DFT results

formula; space group; method; remark; result
ordered Zr0.5Ti0.5N; P3m1, #156; DFT-PBEsol; -; cell volume (12 atoms) 127.0 Å³
HfV2TiSi8; Cm; SevenNet-0 (machine-learned potential); doubtful: it relaxed to a cell whose proportions differ from the given one's by over 8%; "cell volume (24 atoms) 339.9 Å³; volume per atom 14.16 Å³"